Computed values

| Compound | Symmetry | Theory | Result |
|---|---|---|---|
| intermetallic MgPt$_{2}$Cd | I4/mmm | DFT-r2SCAN | unit cell volume 130.4 Å³; number of formula units Z 2 |
| intermetallic W$_{3}$Ir | Pm$\bar{3}$n | SevenNet-0 (machine-learned potential) | unit cell volume 127.2 Å³; number of formula units Z 2; volume per atom 15.90 Å³ |